DFT results

We ran r2SCAN+rVV10 on HgZr₂I₄ (space group C2/m) and found that its conduction-band density-of-states effective mass is 1.9 mₑ, its effective density of states for electrons at T = 300 K is 6.4e+19 per cm³, its spacing of the two lowest CBs is 0.87 eV, its effective mass (holes) is 0.93 mₑ, its mh* (DOS) is 1.4 mₑ and its 300 K effective density of valence-band states NV is 4.2e+19 per cm³.
When TlOs(PO₄)₂ (space group P-3) is calculated with r²SCAN, the conduction-band density-of-states effective mass is 8.3 mₑ, the effective density of states for electrons at T = 300 K is 5.9e+20 per cm³, the energy difference from the first conduction band to the next with the same spin is 0.10 eV, the effective mass (holes) is 5.3 mₑ, the mh* (DOS) is 6.5 mₑ and the 300 K effective density of valence-band states NV is 4.1e+20 per cm³.
We ran r²SCAN on Cs₂RbAuF₆ (space group Fm-3m) and found that its conduction-band density-of-states effective mass is 31 mₑ, its effective density of states for electrons at T = 300 K is 4.4e+21 per cm³, its energy difference from the first conduction band to the next with the same spin is 0.00 eV, its mh* (DOS) is 38 mₑ, its 300 K effective density of valence-band states NV is 5.9e+21 per cm³ and its energy separation to the next valence band of the same spin is 0.00 eV.
When C₉H₁₈Cu₂N₇ (space group P-1) is calculated with r2SCAN+rVV10, the conduction-band density-of-states effective mass is 13 mₑ, the effective density of states for electrons at T = 300 K is 1.2e+21 per cm³, the energy difference from the first conduction band to the next with the same spin is 0.00 eV, the opposite-spin CB edge relative to the overall CB minimum is 1.90 eV, the effective mass (holes) is 14 mₑ and the mh* (DOS) is 5.5 mₑ.